formula, space group, functional, cell volume [Å³], number of atoms in the cell, volume per atom [Å³]
Cs2GeO4Sr, P21/c, r2SCAN, 648.0, 32, 20.25